GFN1-xTB (tight binding) gives AlB3As4 (Imm2) (remark: doubtful: it relaxed to a cell whose proportions differ from the given one's by over 8%) a unit cell volume (16 atoms) of 266.3 Å³ and a volume per atom of 16.65 Å³.

PBEsol predicts that Mg5S3SeTe (R3m) has a cell volume (hexagonal axes) of 755.5 Å³, a number of formula units Z of 3 and a volume per atom of 25.18 Å³.

r2SCAN predicts that Ga2Mn6N (P4/mmm) has a cell volume V of 122.6 Å³ and a number of atoms in the cell of 9.

PBEsol predicts that ordered Ta0.5Nb0.5N (Cm) has a unit-cell volume of 205.4 Å³, a number of atoms in the cell of 16 and a volume per atom of 12.84 Å³.

MACE-MPA-0+D3(BJ) (machine-learned potential) gives Al2PAs (P-4m2) a cell volume of 85.46 Å³ and a number of formula units Z of 1.

r2SCAN predicts that VCoSr2AsO3 (P4/nmm) has a cell volume (16 atoms) of 235.7 Å³.

MACE-MPA-0 (machine-learned potential) predicts that Zn2SSe (Cm) has a volume of the unit cell of 350.7 Å³ and a number of formula units Z of 4.

SevenNet-0 (machine-learned potential) gives In8Cu2AuAg (P422) a volume of the unit cell (Z = 1) of 263.0 Å³.

r2SCAN gives Co3Nb2Ge (P63/mmc) a unit cell volume (Z = 2) of 155.1 Å³.

r2SCAN gives BaTa2O6 (P4/mmm) a volume of the unit cell (Z = 1) of 127.2 Å³.

r2SCAN predicts that V3Al2C2N3 (R3m) has a unit cell volume (hexagonal axes) of 260.6 Å³, a number of atoms in the cell of 30 and a volume per atom of 8.688 Å³.

HSE06 predicts that diamond (carbon) has a unit cell volume of 44.56 Å³, a number of atoms in the cell of 8 and a volume per atom of 5.571 Å³.

r²SCAN+rVV10 predicts that C16H18FNO2 (C2) has a cell volume of 1423 Å³ and a number of atoms in the cell of 152.

optPBE-vdW gives SnGaSbTe4 (R3m) a volume of the conventional unit cell (hexagonal axes) of 672.8 Å³, a number of atoms in the cell of 21 and a volume per atom of 32.04 Å³.

r2SCAN predicts that Mg4RhAg (P4/mmm) has a unit cell volume of 107.8 Å³ and a number of atoms in the cell of 6.

SevenNet-l3i5 (machine-learned potential) gives ordered K0.5Li0.5Ta0.5Nb0.5O3 (F-43m) a cell volume (40 atoms) of 515.7 Å³.